## La3CBi (Pm-3m, #221)
r²SCAN+rVV10 results
mean Bader basin volume (La): 25.1 Å³
mean Bader basin volume (C): 17.6 Å³
mean Bader basin volume (Bi): 47.8 Å³

## Nb4GaC2P (P-6m2, #187), neutral carbon-site vacancy (V(C)), pure-element reservoirs, 32-atom supercell
r2SCAN results
formation energy: 2.28 eV

## PbO (Pmn2_1, #31), T/K = 300
r²SCAN+rVV10 results
cubic forces at classical thermal displacements percent of harmonic: 19
four phonon percent of heat carrying phonons scattering: 12
tunnelling percent of conductivity: 5

## Cu3RuS4 (I-42m, #121)
r2SCAN results
field gradient Vzz (Ru): -2.07 ×10²¹ V/m²
field gradient's asymmetry (Ru): 0.00
quadrupole coupling size (Ru): 23.0 MHz
highest NQR line (Ru): 6.90 MHz
field gradient Vzz (S): 5.70 ×10²¹ V/m²
field gradient's asymmetry (S): 0.07

## ZnV2O6 (Amm2, #38)
r2SCAN results
nearest neighbours (V–O): 1.57 Å
nearest neighbours (Zn–O): 1.92 Å

## YCuIn (P-62m)
r2SCAN results
electron phonon coupling lambda: 0.24
three lowest branches share of lambda: 32 %
superconducting temperature: 0.00 K
superconducting temperature anisotropic: 0.00 K
Sommerfeld coefficient with phonon enhancement: 3.3 mJ/(K² mol of formula units)
states of both spins at Fermi level: 0.38 per eV per atom

## BaAg3Au2 (P6/mmm, #191)
r2SCAN results
electrons per atom (filled shells, Ba 5p): 6.0
band centre from the Fermi level (filled shells, Ba 5p): -14.02 eV
electrons per atom (filled shells, Ag 4d): 9.9
band centre from the Fermi level (filled shells, Ag 4d): -4.89 eV
electrons per atom (filled shells, Au 5d): 9.8
band centre from the Fermi level (filled shells, Au 5d): -4.47 eV

## monoclinic Sr2CdWO6 (010), terminated by O over O, from the bulk band edges
r2SCAN results
surface electron affinity: 2.88 eV

## TiNi2In5 (I4/mmm)
r2SCAN results
net magnetic moment: 0.00 μB/atom

## YGe3 (Cmcm, #63)
r2SCAN results
net magnetic moment: 0.00 μB/atom

## CdSiTeO6 (P312)
BEEF-vdW results
elastic constant C33: 142.3 GPa
elastic constant C44: 36.25 GPa
Poisson's ratio (Hill average): 0.295
longitudinal speed of sound in a polycrystal: 5.983 km/s
transverse speed of sound in a polycrystal: 3.226 km/s
elastic Debye temperature: 468.7 K

## Sc4As3S (Cmmm), +2% biaxial strain in the (001) plane
HSE06 results
lowest optical phonon at the zone centre (negative if imaginary): 110.1 cm⁻¹

## tetragonal BaNi2As2
r2SCAN results
mean Bader basin volume (Ba): 26.1 Å³
mean Bader basin volume (Ni): 13.6 Å³
mean Bader basin volume (As): 23.6 Å³

## VCo2Ga3 (P4/mmm, #123)
r2SCAN results
remark: The state that began with all its spins parallel has moments of quite other sizes and reversed spins on V, and lies 45 meV per spin above this order in r2SCAN, which is far less than spins in those directions do in the model. So its spins don't follow the model, and none of these values can be relied on
Neel temperature: 981 K
mean field temperature: 1480 K
Curie Weiss temperature: -991 K
magnon bandwidth: 606 meV
slowest magnon speed: 120 km/s

## CsF·2H2O (Pmc2_1, #26)
r²SCAN+rVV10 results
electron mass within layers: 0.49 m_e
electron density of states mass: 0.50 m_e
effective density of conduction states at 300 K: 8.9e+18 per cm³
distance to the next conduction band: 1.61 eV
hole mass: 12 m_e
hole mass within layers: 9.5 m_e

## K3MnCl7 (P4/mbm, #127)
r²SCAN+U+rVV10 results
mean spins with what they induce (Mn): 3 μB

## P213 CoSi(110) on P-3m1 BaMg2Bi2(0001)
r²SCAN+rVV10 results
remark: this method failed a lab check: work of separation
work of separation: 1.34 J/m²

## LaMg3Ga2 (Immm, #71)
r2SCAN results
mean Bader charge (La): 1.20 e
mean Bader charge (Mg): 1.34 e
mean Bader charge (Ga): -2.58 e

## GaAlS3 (Cc, #9)
r²SCAN+rVV10 results
bulk modulus: 41 GPa

## ScTiRhPt (F-43m, #216)
r2SCAN results
remark: elastically unstable
elastic constant (C11): 151 GPa
elastic constant (C12): 167 GPa
elastic constant (C44): 31.0 GPa

## ZrHfRu2 (P4/mmm, #123)
r2SCAN results
resistivity times mean free path, ρλ (in the basal plane): 21.31 10⁻¹⁶ Ω m²
resistivity times mean free path, ρλ (along c): 21.02 10⁻¹⁶ Ω m²

## NpCo2B6 (Immm, #71)
r2SCAN results
sizes of spin moments (with spin-orbit coupling, Np): 2.87 μB

## Sr2LiO2Br (R-3m, #166)
r2SCAN results
remark: without LO-TO splitting
highest zone-center phonon frequency: 809 cm-1

## BaLaCuTe3 (P2_1/m, #11)
r²SCAN+rVV10 results
mean phonon frequency (Ba): 81 cm-1
mean phonon frequency (La): 104 cm-1
mean phonon frequency (Cu): 89 cm-1
mean phonon frequency (Te): 96 cm-1